Calculated properties

Q: What does PBEsol+DMFT at 600 K give for SrCrCl4 (space group I4/mcm) (double counting: following, kelvin: 600)?
A: The mean long-time local moment on chromium in dynamical mean-field theory is 4.0 Bohr magnetons.